Computed values

When tin on the gallium site (Sn_{Ga}) in zinc-blende GaAs is calculated with DD-RSH-CAM (remark: further charges may be stable), the donor ionization energy (1+/0) is 0.00 eV. Experiment gives GaAs (F-43m) a defect level below the conduction band of 0.006 eV (for Sn, shallow donor).